DFT results

crystal, space group, theory, result
Ag₃GaS₃, "P2₁/c, no. 14", DFT-r2SCAN, density of states effective mass for electrons 0.19 m0; conduction band effective density of states Nc at room temperature 2e+18 per cm³; energy of the next conduction band above the lowest one 1.08 eV; hole effective mass mh* 0.78 m0; effective hole mass for density of states calculations 0.90 m0; effective density of states for holes at room temperature 2.1e+19 per cm³
Cs3Ce2AgSe6, C2/m, r2SCAN+rVV10, density of states effective mass for electrons 25 m0; conduction band effective density of states Nc at room temperature 3.2e+21 per cm³; energy of the next conduction band above the lowest one 0.00 eV; hole effective mass mh* 2.4 m0; effective hole mass for density of states calculations 6.8 m0; effective density of states for holes at room temperature 4.4e+20 per cm³
Rb₃GeSe₃, "C2/m, no. 12", r2SCAN+rVV10, density of states effective mass for electrons 1.0 m0; conduction band effective density of states Nc at room temperature 2.7e+19 per cm³; energy of the next conduction band above the lowest one 1.03 eV; hole effective mass mh* 1.4 m0; effective hole mass for density of states calculations 2.2 m0; effective density of states for holes at room temperature 8.2e+19 per cm³
Na₃SnSi₃O₉F, "C2/m, no. 12", DFT-r2SCAN, density of states effective mass for electrons 0.53 m0; conduction band effective density of states Nc at room temperature 9.6e+18 per cm³; energy of the next conduction band above the lowest one 1.33 eV; hole effective mass mh* 7.0 m0; effective hole mass for density of states calculations 6.9 m0; effective density of states for holes at room temperature 4.5e+20 per cm³
Tl₆CdCl₈, "Fm-3m, no. 225", r2SCAN+rVV10, density of states effective mass for electrons 0.34 m0; conduction band effective density of states Nc at room temperature 4.9e+18 per cm³; energy of the next conduction band above the lowest one 0.40 eV; hole effective mass mh* 0.61 m0; effective hole mass for density of states calculations 1.3 m0; effective density of states for holes at room temperature 3.8e+19 per cm³
Na₃AlBi₂, "Ibam, no. 72", r2SCAN+rVV10, density of states effective mass for electrons 0.91 m0; conduction band effective density of states Nc at room temperature 2.2e+19 per cm³; energy of the next conduction band above the lowest one 0.44 eV; hole effective mass mh* 0.50 m0; effective hole mass for density of states calculations 0.79 m0; effective density of states for holes at room temperature 1.8e+19 per cm³
RbAgCl₂, "Cmcm, no. 63", r2SCAN+rVV10, density of states effective mass for electrons 0.42 m0; conduction band effective density of states Nc at room temperature 6.7e+18 per cm³; energy of the next conduction band above the lowest one 1.94 eV; hole effective mass mh* 1.7 m0; effective hole mass for density of states calculations 2.3 m0; effective density of states for holes at room temperature 8.7e+19 per cm³
BaAs2O6, P-31m, DFT-r2SCAN, density of states effective mass for electrons 0.49 m0; conduction band effective density of states Nc at room temperature 8.5e+18 per cm³; energy of the next conduction band above the lowest one 1.58 eV; hole effective mass mh* 4.4 m0; effective hole mass for density of states calculations 13 m0; effective density of states for holes at room temperature 1.2e+21 per cm³
TmP₅, "P2₁/m, no. 11", DFT-r2SCAN, density of states effective mass for electrons 0.71 m0; conduction band effective density of states Nc at room temperature 1.5e+19 per cm³; energy of the next conduction band above the lowest one 0.75 eV; hole effective mass mh* 0.72 m0; effective hole mass for density of states calculations 0.71 m0; effective density of states for holes at room temperature 1.5e+19 per cm³
Ta2Ni3S8, Pbam, DFT-r2SCAN, density of states effective mass for electrons 2.0 m0; conduction band effective density of states Nc at room temperature 6.9e+19 per cm³; energy of the next conduction band above the lowest one 0.00 eV; hole effective mass mh* 2.6 m0; effective hole mass for density of states calculations 4.5 m0; effective density of states for holes at room temperature 2.4e+20 per cm³
SrZnOS, P63mc, DFT-r2SCAN, density of states effective mass for electrons 0.29 m0; conduction band effective density of states Nc at room temperature 3.9e+18 per cm³; energy of the next conduction band above the lowest one 0.36 eV; hole effective mass mh* 1.5 m0; effective hole mass for density of states calculations 2.4 m0; effective density of states for holes at room temperature 9.1e+19 per cm³
AgBCl₄, "P-42c, no. 112", r2SCAN+rVV10, density of states effective mass for electrons 0.46 m0; conduction band effective density of states Nc at room temperature 7.9e+18 per cm³; energy of the next conduction band above the lowest one 1.44 eV; hole effective mass mh* 2.1 m0; effective hole mass for density of states calculations 2.0 m0; effective density of states for holes at room temperature 7.3e+19 per cm³
Pb₄SnS₅, "I4/mmm, no. 139", r2SCAN+rVV10, density of states effective mass for electrons 0.39 m0; conduction band effective density of states Nc at room temperature 6.2e+18 per cm³; energy of the next conduction band above the lowest one 0.21 eV; hole effective mass mh* 0.16 m0; effective hole mass for density of states calculations 0.35 m0; effective density of states for holes at room temperature 5.1e+18 per cm³
Zn₂PCl, "I-42d, no. 122", DFT-r2SCAN, density of states effective mass for electrons 0.22 m0; conduction band effective density of states Nc at room temperature 2.6e+18 per cm³; energy of the next conduction band above the lowest one 0.89 eV; hole effective mass mh* 1.0 m0; effective hole mass for density of states calculations 3.2 m0; effective density of states for holes at room temperature 1.4e+20 per cm³
SrCa₂Ti₂O₇, "P4₂/mnm, no. 136", DFT-r2SCAN, density of states effective mass for electrons 1.3 m0; conduction band effective density of states Nc at room temperature 3.8e+19 per cm³; energy of the next conduction band above the lowest one 0.00 eV; hole effective mass mh* 6.2 m0; effective hole mass for density of states calculations 9.0 m0; effective density of states for holes at room temperature 6.8e+20 per cm³
Li₂Mg₃PuO₆, "C2/m, no. 12", DFT-r2SCAN, density of states effective mass for electrons 9.8 m0; conduction band effective density of states Nc at room temperature 7.7e+20 per cm³; ΔE to next CB (same spin) 0.53 eV; separation between the spin-up and spin-down conduction band minima 1.05 eV; hole effective mass mh* 9.6 m0; effective hole mass for density of states calculations 5.9 m0
KYF₄, "P3₁, no. 144", DFT-r2SCAN, density of states effective mass for electrons 0.59 m0; conduction band effective density of states Nc at room temperature 1.1e+19 per cm³; energy of the next conduction band above the lowest one 0.80 eV; effective hole mass for density of states calculations 24 m0; effective density of states for holes at room temperature 2.9e+21 per cm³; VB1–VB2 splitting 0.00 eV
HgGaAlS₄, "I-4, no. 82", DFT-r2SCAN, density of states effective mass for electrons 0.27 m0; conduction band effective density of states Nc at room temperature 3.5e+18 per cm³; energy of the next conduction band above the lowest one 1.51 eV; hole effective mass mh* 1.7 m0; effective hole mass for density of states calculations 5.6 m0; effective density of states for holes at room temperature 3.3e+20 per cm³
C12H15N5O3, P-1, r2SCAN+rVV10, density of states effective mass for electrons 7.4 m0; conduction band effective density of states Nc at room temperature 5.1e+20 per cm³; energy of the next conduction band above the lowest one 0.04 eV; hole effective mass mh* 40 m0; effective hole mass for density of states calculations 11 m0; effective density of states for holes at room temperature 9.2e+20 per cm³
Sc₃O₂F₅, "Pnma, no. 62", DFT-r2SCAN, density of states effective mass for electrons 6.8 m0; conduction band effective density of states Nc at room temperature 4.4e+20 per cm³; energy of the next conduction band above the lowest one 0.00 eV; hole effective mass mh* 2.2 m0; effective hole mass for density of states calculations 5.5 m0; effective density of states for holes at room temperature 3.2e+20 per cm³
K₂YbMgAs₂, "P-4m2, no. 115", r2SCAN+rVV10, density of states effective mass for electrons 0.50 m0; conduction band effective density of states Nc at room temperature 8.9e+18 per cm³; energy of the next conduction band above the lowest one 0.62 eV; VB1–VB2 splitting 0.00 eV
Sr2HgSbAs, Cmc21, r2SCAN+rVV10, density of states effective mass for electrons 0.089 m0; conduction band effective density of states Nc at room temperature 6.6e+17 per cm³; energy of the next conduction band above the lowest one 0.54 eV; hole effective mass mh* 0.43 m0; effective hole mass for density of states calculations 0.74 m0; effective density of states for holes at room temperature 1.6e+19 per cm³
C₂₄H₂₂Cl₆N₆O₄Zn, "C2, no. 5", r2SCAN+rVV10, density of states effective mass for electrons 15 m0; conduction band effective density of states Nc at room temperature 1.5e+21 per cm³; energy of the next conduction band above the lowest one 0.00 eV; hole effective mass mh* 29 m0; effective hole mass for density of states calculations 16 m0; effective density of states for holes at room temperature 1.5e+21 per cm³
Na₂Cu₂US₄, "C2/m, no. 12", DFT-r2SCAN, density of states effective mass for electrons 9.5 m0; conduction band effective density of states Nc at room temperature 7.4e+20 per cm³; ΔE to next CB (same spin) 0.12 eV; hole effective mass mh* 1.5 m0; effective hole mass for density of states calculations 5.7 m0; effective density of states for holes at room temperature 3.4e+20 per cm³
Ba₃Tb₂IrO₉, "P-3m1, no. 164", DFT-r2SCAN, density of states effective mass for electrons 5.7 m0; conduction band effective density of states Nc at room temperature 3.5e+20 per cm³; ΔE to next CB (same spin) 0.09 eV; hole effective mass mh* 3.0 m0; effective hole mass for density of states calculations 4.2 m0; effective density of states for holes at room temperature 2.1e+20 per cm³
Ba₃Co₃(TeO₆)(PO₄)₂, "P321, no. 150", r2SCAN+U, density of states effective mass for electrons 0.59 m0; conduction band effective density of states Nc at room temperature 1.1e+19 per cm³; ΔE to next CB (same spin) 0.17 eV; effective hole mass for density of states calculations 16 m0; effective density of states for holes at room temperature 1.6e+21 per cm³; ΔE to next VB (same spin) 0.00 eV
Ca₃Mn(SO₄)₂(OH)₆·3H₂O, "P6₃/mmc, no. 194", r2SCAN+U, density of states effective mass for electrons 20 m0; conduction band effective density of states Nc at room temperature 2.2e+21 per cm³; ΔE to next CB (same spin) 0.00 eV; hole effective mass mh* 5.4 m0; effective hole mass for density of states calculations 6.5 m0; effective density of states for holes at room temperature 4.1e+20 per cm³
C₆H₈ClNO, "P2₁/c, no. 14", r2SCAN+rVV10, density of states effective mass for electrons 18 m0; conduction band effective density of states Nc at room temperature 1.9e+21 per cm³; energy of the next conduction band above the lowest one 0.00 eV; hole effective mass mh* 26 m0; effective hole mass for density of states calculations 20 m0; effective density of states for holes at room temperature 2.2e+21 per cm³
K2ZnS2, Ibam, r2SCAN+rVV10, density of states effective mass for electrons 0.31 m0; conduction band effective density of states Nc at room temperature 4.3e+18 per cm³; energy of the next conduction band above the lowest one 1.12 eV; hole effective mass mh* 3.3 m0; effective hole mass for density of states calculations 5.7 m0; effective density of states for holes at room temperature 3.4e+20 per cm³
KPO₃, "Pnma, no. 62", DFT-r2SCAN, density of states effective mass for electrons 0.54 m0; conduction band effective density of states Nc at room temperature 1e+19 per cm³; energy of the next conduction band above the lowest one 0.85 eV; hole effective mass mh* 4.9 m0; effective hole mass for density of states calculations 9.3 m0; effective density of states for holes at room temperature 7.1e+20 per cm³
LaBiO₂Te, "I4mm, no. 107", DFT-r2SCAN, density of states effective mass for electrons 0.29 m0; conduction band effective density of states Nc at room temperature 3.9e+18 per cm³; energy of the next conduction band above the lowest one 1.60 eV; hole effective mass mh* 0.69 m0; effective hole mass for density of states calculations 4.7 m0; effective density of states for holes at room temperature 2.6e+20 per cm³
UOBr₄, "I4/m, no. 87", r2SCAN+rVV10, density of states effective mass for electrons 29 m0; conduction band effective density of states Nc at room temperature 3.9e+21 per cm³; energy of the next conduction band above the lowest one 0.17 eV; hole effective mass mh* 2.0 m0; effective hole mass for density of states calculations 2.3 m0; effective density of states for holes at room temperature 9e+19 per cm³